Simulation summary

According to HSE06 + SOC, conduction electrons in Ag$_2$GeS$_3$ (Imm2, orthorhombic) has a (PF/τ)_max (300 K, abs(S) ≥ 100 μV/K) of 1.9 ×10¹⁰ W/(m K² s) and a (PF/τ)_max (600 K, abs(S) ≥ 100 μV/K) of 23 ×10¹⁰ W/(m K² s).
According to r2SCAN + SOC, electrons in Ca2MgSi2O7 (P-421m) has a maximum power factor per unit relaxation time (PF/τ) at 300 K of 2.9 ×10¹⁰ W/(m K² s), a maximum power factor per unit relaxation time (PF/τ) at 600 K of 8.0 ×10¹⁰ W/(m K² s) and a maximum power factor per unit relaxation time (PF/τ) at 900 K of 14 ×10¹⁰ W/(m K² s).
According to HSE06 + SOC, hole-type charge carriers in Hf$_2$N$_2$S (P$\bar{3}$m1, trigonal) has a maximum power factor per unit relaxation time (PF/τ) at 300 K of 2.8 ×10¹⁰ W/(m K² s), a maximum power factor per unit relaxation time (PF/τ) at 600 K of 8.1 ×10¹⁰ W/(m K² s) and a maximum power factor per unit relaxation time (PF/τ) at 900 K of 17 ×10¹⁰ W/(m K² s).
At the r2SCAN + SOC level, hole-type charge carriers in barium orthotitanate (Ba$_2$TiO$_4$) (I4/mmm, tetragonal) shows a maximum power factor per unit relaxation time (PF/τ) at 300 K of 20 ×10¹⁰ W/(m K² s), a maximum power factor per unit relaxation time (PF/τ) at 600 K of 43 ×10¹⁰ W/(m K² s) and a maximum power factor per unit relaxation time (PF/τ) at 900 K of 55 ×10¹⁰ W/(m K² s).
According to r2SCAN + SOC, conduction electrons in In$_2$SrBa$_2$As$_4$ (C2/m, monoclinic) (remark: The undoped crystal's own electrons and holes change the coefficient by 10 μV/K or more up to 10¹⁸ per cm³ at 600 K and up to 10¹⁹ at 900 K, and the second set's often at heavier doping and lower temperature too. Those values hang on the gap, and on giving electrons and holes the same relaxation time. r2SCAN usually makes a gap too narrow. HSE06 gives these bands a gap of 0.73 eV) has a (PF/τ)_max (300 K, abs(S) ≥ 100 μV/K) of 9.5 ×10¹⁰ W/(m K² s).
According to r2SCAN + SOC, conduction electrons in potassium trivanadate (KV$_3$O$_8$) (P2$_1$/m, monoclinic) has a maximum power factor per unit relaxation time (PF/τ) at 300 K of 6.8 ×10¹⁰ W/(m K² s), a maximum power factor per unit relaxation time (PF/τ) at 600 K of 10 ×10¹⁰ W/(m K² s) and a maximum power factor per unit relaxation time (PF/τ) at 900 K of 11 ×10¹⁰ W/(m K² s).
According to HSE06 + SOC, conduction electrons in spinel Sc$_2$ZnS$_4$ has a maximum power factor per unit relaxation time (PF/τ) at 300 K of 2.2 ×10¹⁰ W/(m K² s), a maximum power factor per unit relaxation time (PF/τ) at 600 K of 6.1 ×10¹⁰ W/(m K² s) and a maximum power factor per unit relaxation time (PF/τ) at 900 K of 11 ×10¹⁰ W/(m K² s).
At the r2SCAN + SOC level, hole-type charge carriers in InScTe$_3$ (Cmc2$_1$, orthorhombic) (remark: The undoped crystal's own electrons and holes change the coefficient by 10 μV/K or more up to 10¹⁸ per cm³ at 600 K and up to 10¹⁹ at 900 K, and the second set's often at heavier doping and lower temperature too. Those values hang on the gap, and on giving electrons and holes the same relaxation time. r2SCAN usually makes a gap too narrow. HSE06 gives these bands a gap of 0.86 eV) shows a maximum power factor per unit relaxation time (PF/τ) at 300 K of 3.5 ×10¹⁰ W/(m K² s), a maximum power factor per unit relaxation time (PF/τ) at 600 K of 11 ×10¹⁰ W/(m K² s) and a maximum power factor per unit relaxation time (PF/τ) at 900 K of 18 ×10¹⁰ W/(m K² s).
According to r2SCAN + SOC, hole-type charge carriers in GaBiCl$_4$ (C2/c, monoclinic) has a maximum power factor per unit relaxation time (PF/τ) at 300 K of 6.6 ×10¹⁰ W/(m K² s), a maximum power factor per unit relaxation time (PF/τ) at 600 K of 7.1 ×10¹⁰ W/(m K² s) and a maximum power factor per unit relaxation time (PF/τ) at 900 K of 5.7 ×10¹⁰ W/(m K² s).
At the HSE06 + SOC level, conduction electrons in Ba$_3$SeS$_2$ (P$\bar{3}$m1, trigonal) shows a maximum power factor per unit relaxation time (PF/τ) at 300 K of 10 ×10¹⁰ W/(m K² s), a maximum power factor per unit relaxation time (PF/τ) at 600 K of 29 ×10¹⁰ W/(m K² s) and a maximum power factor per unit relaxation time (PF/τ) at 900 K of 53 ×10¹⁰ W/(m K² s).
According to r2SCAN + SOC, conduction electrons in ZnSrPF (P4/nmm, tetragonal) has a maximum power factor per unit relaxation time (PF/τ) at 300 K of 4.3 ×10¹⁰ W/(m K² s), a maximum power factor per unit relaxation time (PF/τ) at 600 K of 11 ×10¹⁰ W/(m K² s) and a maximum power factor per unit relaxation time (PF/τ) at 900 K of 17 ×10¹⁰ W/(m K² s).
At the HSE06 + SOC level, hole-type charge carriers in bismuth(III) telluride (Bi$_2$Te$_3$) (P$\bar{3}$m1, trigonal) shows a maximum power factor per unit relaxation time (PF/τ) at 300 K of 11 ×10¹⁰ W/(m K² s).